Simulation summary

formula; space group; method; result
monoclinic AlGa5N6; Pm, #6; DFT-PBEsol; "unit-cell volume 134.6 Å³; number of atoms in the cell 12"
HfZrC2; P4/mmm; DFT-PBEsol; "unit-cell volume 49.96 Å³; number of formula units Z 1"
orthorhombic iridium(III) sulfide; Pbcn, #60; vdW-DF-cx; "unit-cell volume 312.6 Å³; number of atoms in the cell 20"
monoclinic C7Si5; C2, #5; GFN1-xTB (tight binding); "unit-cell volume 248.1 Å³; number of formula units Z 2; volume per atom 10.34 Å³"
orthorhombic GeOCl2; Cmc21, #36; DFT-r2SCAN; unit-cell volume (16 atoms) 458.7 Å³
hexagonal rhenium ditelluride; P-6m2, #187; r2SCAN+rVV10; unit-cell volume (12 atoms) 317.7 Å³
rhombohedral Al3PdZr2; R-3m, #166; r2SCAN+SOC; "unit-cell volume (hexagonal axes, Z = 3) 312.0 Å³; volume per atom 17.33 Å³"
orthorhombic Co4Ru3Ni; C222, #21; optPBE-vdW; "unit-cell volume 191.9 Å³; number of atoms in the cell 16"
monoclinic La5GeS5; C2/m, #12; r2SCAN+rVV10; unit-cell volume (22 atoms) 632.5 Å³
CoGe2; C2/m; SG4; "unit-cell volume 167.9 Å³; number of formula units Z 4; volume per atom 13.99 Å³"
orthorhombic ordered In0.25Al0.75N; Amm2, #38; PET-OMAD-S (machine-learned potential); "unit-cell volume 186.8 Å³; number of atoms in the cell 16"
Pd6CuAu2Zn3; Cmmm; r2SCAN+SOC; "unit-cell volume 350.0 Å³; number of atoms in the cell 24"